Computed values

r2SCAN + SOC run on low-cristobalite GaPO4, electrons as charge carriers finished: Seebeck coefficient at 900 K (doping 1e+18 per cm³) = -555 μV/K, Seebeck coefficient at 900 K (doping 1e+19 per cm³) = -358 μV/K, Seebeck coefficient at 900 K (doping 1e+20 per cm³) = -173 μV/K
r2SCAN + SOC run on SnNbF7 (P21/m, #11), holes finished: Seebeck coefficient at 900 K (doping 1e+18 per cm³) = 816 μV/K, Seebeck coefficient at 900 K (doping 1e+19 per cm³) = 618 μV/K, Seebeck coefficient at 900 K (doping 1e+20 per cm³) = 419 μV/K, Seebeck coefficient at 900 K (doping 1e+21 per cm³) = 217 μV/K
HSE06 + SOC run on Tl2SiS3 (P-1, #2), holes finished: Seebeck coefficient at 900 K (doping 1e+18 per cm³) = 716 μV/K, Seebeck coefficient at 900 K (doping 1e+19 per cm³) = 517 μV/K, Seebeck coefficient at 900 K (doping 1e+20 per cm³) = 320 μV/K, Seebeck coefficient at 900 K (doping 1e+21 per cm³) = 134 μV/K
r2SCAN + SOC run on ZnInAlSe4 (I-4, #82), electrons as charge carriers finished: Seebeck coefficient at 900 K (doping 1e+18 per cm³) = -444 μV/K, Seebeck coefficient at 900 K (doping 1e+19 per cm³) = -254 μV/K, Seebeck coefficient at 900 K (doping 1e+20 per cm³) = -121 μV/K
r2SCAN + SOC run on AgAlSe2 (P-4m2, #115), holes finished: Seebeck coefficient at 900 K (doping 1e+18 per cm³) = 786 μV/K, Seebeck coefficient at 900 K (doping 1e+19 per cm³) = 592 μV/K, Seebeck coefficient at 900 K (doping 1e+20 per cm³) = 395 μV/K, Seebeck coefficient at 900 K (doping 1e+21 per cm³) = 206 μV/K
HSE06 + SOC run on RbPt2Se3 (R-3m, #166), holes finished: Seebeck coefficient at 900 K (doping 1e+18 per cm³) = 755 μV/K, Seebeck coefficient at 900 K (doping 1e+19 per cm³) = 559 μV/K, Seebeck coefficient at 900 K (doping 1e+20 per cm³) = 362 μV/K, Seebeck coefficient at 900 K (doping 1e+21 per cm³) = 176 μV/K
r2SCAN + SOC run on vacancy-ordered double perovskite Cs2TeCl6, electrons as charge carriers finished: Seebeck coefficient at 900 K (doping 1e+18 per cm³) = -718 μV/K, Seebeck coefficient at 900 K (doping 1e+19 per cm³) = -519 μV/K, Seebeck coefficient at 900 K (doping 1e+20 per cm³) = -321 μV/K, Seebeck coefficient at 900 K (doping 1e+21 per cm³) = -123 μV/K
r2SCAN + SOC run on Cu2ZnIn2S5 (Cm, #8), holes (remark: The undoped crystal's own electrons and holes change the coefficient by 10 μV/K or more up to 10¹⁹ per cm³ at 600 K and up to 10²⁰ at 900 K, and the second set's often at heavier doping and lower temperature too. Those values, of which some even have their sign reversed, hang on the gap, and on giving electrons and holes the same relaxation time. r2SCAN usually makes a gap too narrow. HSE06 gives these bands a gap of 1.17 eV) finished: Seebeck coefficient at 900 K (doping 1e+18 per cm³) = -130 μV/K, Seebeck coefficient at 900 K (doping 1e+19 per cm³) = 25 μV/K, Seebeck coefficient at 900 K (doping 1e+20 per cm³) = 245 μV/K, Seebeck coefficient at 900 K (doping 1e+21 per cm³) = 109 μV/K
HSE06 + SOC run on Ag2HfTeO6 (R3, #146), holes finished: Seebeck coefficient at 900 K (doping 1e+18 per cm³) = 857 μV/K, Seebeck coefficient at 900 K (doping 1e+19 per cm³) = 658 μV/K, Seebeck coefficient at 900 K (doping 1e+20 per cm³) = 460 μV/K, Seebeck coefficient at 900 K (doping 1e+21 per cm³) = 261 μV/K
r2SCAN + SOC run on La2Zr2O7 (C2/m, #12), holes finished: Seebeck coefficient at 900 K (doping 1e+18 per cm³) = 824 μV/K, Seebeck coefficient at 900 K (doping 1e+19 per cm³) = 625 μV/K, Seebeck coefficient at 900 K (doping 1e+20 per cm³) = 427 μV/K, Seebeck coefficient at 900 K (doping 1e+21 per cm³) = 231 μV/K
HSE06 + SOC run on kesterite Cu2ZnGeSe4, holes finished: Seebeck coefficient at 900 K (doping 1e+18 per cm³) = 658 μV/K, Seebeck coefficient at 900 K (doping 1e+19 per cm³) = 484 μV/K, Seebeck coefficient at 900 K (doping 1e+20 per cm³) = 294 μV/K, Seebeck coefficient at 900 K (doping 1e+21 per cm³) = 137 μV/K
r2SCAN + SOC run on Si2Te (Cmcm, #63), electrons as charge carriers (remark: The undoped crystal's own electrons and holes change the coefficient by 10 μV/K or more up to 10²⁰ per cm³ at 300 K, up to 10²⁰ at 600 K and up to 10²¹ at 900 K, and the second set's often at heavier doping and lower temperature too. Those values, of which some even have their sign reversed, hang on the overlap, and on giving electrons and holes the same relaxation time. r2SCAN can close a real gap. HSE06 gives these bands a gap of 0.05 eV) finished: Seebeck coefficient at 900 K (doping 1e+18 per cm³) = -24 μV/K, Seebeck coefficient at 900 K (doping 1e+19 per cm³) = -26 μV/K, Seebeck coefficient at 900 K (doping 1e+20 per cm³) = -49 μV/K, Seebeck coefficient at 900 K (doping 1e+21 per cm³) = -106 μV/K
HSE06 + SOC run on luzonite-type In0.25Ga0.75As, holes finished: Seebeck coefficient at 900 K (doping 1e+18 per cm³) = 602 μV/K, Seebeck coefficient at 900 K (doping 1e+19 per cm³) = 422 μV/K, Seebeck coefficient at 900 K (doping 1e+20 per cm³) = 237 μV/K, Seebeck coefficient at 900 K (doping 1e+21 per cm³) = 100 μV/K
HSE06 + SOC run on La2H5 (I41/amd, #141), electrons as charge carriers finished: Seebeck coefficient at 900 K (doping 1e+18 per cm³) = -12 μV/K, Seebeck coefficient at 900 K (doping 1e+19 per cm³) = -12 μV/K, Seebeck coefficient at 900 K (doping 1e+20 per cm³) = -12 μV/K, Seebeck coefficient at 900 K (doping 1e+21 per cm³) = -16 μV/K
r2SCAN + SOC run on Bi2GeSe4 (R3m), electrons (remark: The undoped crystal's own electrons and holes change the coefficient by 10 μV/K or more up to 10¹⁹ per cm³ at 300 K, up to 10²⁰ at 600 K and up to 10²⁰ at 900 K, and the second set's often at heavier doping and lower temperature too. Those values, of which some even have their sign reversed, hang on the overlap, and on giving electrons and holes the same relaxation time. r2SCAN can close a real gap. HSE06 gives these bands a gap of 0.03 eV) finished: Seebeck coefficient at 900 K (doping 1e+18 per cm³) = -7 μV/K, Seebeck coefficient at 900 K (doping 1e+19 per cm³) = -14 μV/K, Seebeck coefficient at 900 K (doping 1e+20 per cm³) = -71 μV/K, Seebeck coefficient at 900 K (doping 1e+21 per cm³) = -95 μV/K
r2SCAN + SOC run on Sr2MgTeO6 (C2/m, #12), electrons as charge carriers finished: Seebeck coefficient at 900 K (doping 1e+18 per cm³) = -535 μV/K, Seebeck coefficient at 900 K (doping 1e+19 per cm³) = -339 μV/K, Seebeck coefficient at 900 K (doping 1e+20 per cm³) = -157 μV/K